| Compound | Symmetry | Functional | Stacking period per layer in the parent crystal [angstrom] | Nearest atom-pair distance across the interlayer gap [angstrom] |
|---|---|---|---|---|
| Sn4AsSe7 | Cm | r2SCAN+rVV10 | 12.07 | 3.11 |